At the r²SCAN+rVV10 level, Ba3GeO (Pnma) (temperature: 300) shows a 4ph scattering rate Γ_4ph normalised by the total rate for heat-carrying modes at 300 K (BTE with r2SCAN force constants) of 11 % and a phonon MFP at 50% of cumulative κL at 300 K from the Boltzmann transport equation with r2SCAN of 8.2 nm.